crystal  symmetry  system  theory  remark  result
HfSn(PO4)2  C2/m, No. 12  -  r2SCAN meta-GGA  -  elastic tensor component C46 15.9 GPa
MgAl2(PO4)2(OH)2·8H2O  P-1  -  r2SCAN + spin-orbit coupling  -  energy separation of the spin-split valence bands 0.00 meV; spin-splitting parameter α of the valence band 0.00 eV Å; conduction-band spin splitting Δc 0.00 meV; linear spin-splitting coefficient of the conduction band 0.00 eV Å
Ba2Au7Ga2  C2/m, No. 12  -  r2SCAN meta-GGA  -  Vzz(Ba) -5.19 ×10²¹ V/m²; barium electric field gradient (EFG) asymmetry parameter 0.13; modulus of the barium nuclear quadrupole coupling e²Qq/h 29.6 MHz; frequency of the uppermost Ba NQR line 14.8 MHz; Vzz(Ga) -6.06 ×10²¹ V/m²; gallium electric field gradient (EFG) asymmetry parameter 0.83
cubic Sc2O3  Ia-3  F on O's site next to Zr on Sc's site  HSE06 hybrid DFT  -  binding energy of the complex for Fermi level at the host's own trapped hole's level (isolated defects minus complex) -0.50 eV; binding energy of the complex for Fermi level in the middle of the gap (isolated defects minus complex) -0.50 eV; binding energy of the complex for Fermi level at the conduction band minimum (isolated defects minus complex) 0.05 eV; binding energy of the complex for neutral pair from neutral constituents (isolated defects minus complex) 0.51 eV
C12H12N2O2  C2/c, No. 15  -  r2SCAN+rVV10 shifted to the HSE06 gap  -  refractive index in the long-wavelength limit 1.88; optical dielectric constant 3.55; refractive index at 589 nm 1.97; birefringence in the long-wavelength limit 0.346; birefringence at a wavelength of 589 nm 0.401; Abbe number Vd 13
niobium oxydiiodide  C2, No. 5  -  HSE06 + spin-orbit coupling  -  thermoelectric power of the undoped crystal along its lowest-resistivity direction at 900 K -958 μV/K; Seebeck coefficient S of the undoped material at 900 K along the axis of second-highest conductivity -9 μV/K; Seebeck coefficient S of the undoped material at 900 K along the principal axis of lowest conductivity 784 μV/K
F-43m CdS(100)/P-4m2 AlInP2(001) [zincblende (100)] heterojunction, coincidence cell 4  -  -  HSE06 hybrid DFT  not checked against measurements  barrier height for holes going from CdS to AlInP2 -0.63 eV; barrier height for electrons going from AlInP2 to CdS -0.71 eV
R-3m LiPb(11-20)/Fd-3m LaMg2(110)  -  -  r2SCAN+rVV10  -  interfacial work of separation 1.65 J/m2; shortest interatomic distance across the interface 2.97 Å; V_CPD 0.737 eV